Simulation summary

YRu₂Ga₃ in P6/mmm by HSE06 => volume of the unit cell 101.9 Å³, number of atoms in the cell 6, volume per atom 16.99 Å³
Na₂ZnI₄ in I4̄2m by r²SCAN+rVV10 => unit cell volume 592.8 Å³, number of formula units Z 2, volume per atom 42.34 Å³